Formula & Space group & Functional & Density of states within about 0.4 eV of the Fermi level [states/eV per atom] \\
\hline
SbP$_{3}$ & No. 1 & mTASK & 0.136 \\